First-principles data

neptunium tetrachloride (NpCl₄) (I4₁/amd); r2SCAN+rVV10; site moments (Np) 2.87 μB; site moments (Cl) -0.03 μB
KGaSnSe₄ (I222); r2SCAN+rVV10; energy of formation -0.82 eV per atom